Within DFT-LDA, orthorhombic silicon(IV) sulfide (remark: doubtful: it relaxed to a cell whose proportions differ from the given one's by over 8%) is found to have a wavenumber of the lowest-lying optical phonon at the Brillouin zone centre (negative if imaginary) of 80.69 cm⁻¹.
Within r2SCAN+rVV10, amorphous Sc₂O₃–ZrO₂–HfO₂ (32.5 mol% Sc₂O₃, 39.7 mol% ZrO₂, 27.8 mol% HfO₂) (remark: a learned potential made the glass) is found to have a clamped-ion relative permittivity of 4.46 and a static dielectric constant ε0 of 23.3.
Within DFT (r2SCAN), TaW₄ (C2/m, monoclinic) is found to have a net spin moment of 0.00 μB per atom.
K₃Lu₂As₃ (P2₁/m, monoclinic) was studied in r2SCAN+rVV10, where its ΔE_hull equals 129 meV atom⁻¹, its cohesive energy of the solid equals 3.60 eV per atom and its density equals 4.26 g cm⁻³.
The (101) surface of Rb2PdI6 (I4/m) (6.3 Å film) was studied in LAK, where its calculated Eg equals 0.87 eV.
NaCaP (P4/nmm, tetragonal) was studied in DFT (r2SCAN) (remark: doubtful), where its electron effective mass equals 0.28 m_0.
Within r2SCAN shifted to the HSE06 gap, CsRbIrF6 (P312) is found to have a calculated optical absorption onset relative to Eg of 3.09 eV, a photon energy at which the direct absorption coefficient reaches 10 μm⁻¹ of 5.87 eV, a direct-transition absorption coefficient α(589 nm) of 0.00 per μm and a photovoltaic efficiency limit of a 0.5 μm film from direct optical transitions of 1.0 %.
YSc₂InN₄ (Pmmm, orthorhombic) was studied in DFT (r2SCAN), where its electron effective mass equals 0.34 m_0.
Within r2SCAN+SOC, V_Cu⁰ (next to 3 Al and 8 Cu) in Ru₂Cu₇Al₃ (P3m1, trigonal) (36-atom cell, from the pure elements) is found to have a formation energy E_f of 0.45 eV.
magnesium metastannate (P4mm, tetragonal) was studied in DFT-LDA (remark: doubtful), where its direction-averaged hole mass mh (harmonic mean) equals 1.253 m_0.
Within DFT (r2SCAN), Ba₃Pt₂Sn₄ (C2/m, monoclinic) is found to have a resistivity–mean free path product along the worst axis of 181 ×10⁻¹⁶ Ω m².
MgBe₂(PO₄)₂ (P3̄c1, trigonal) was studied in DFT (r2SCAN), where its net spin moment equals 0.00 μB per atom.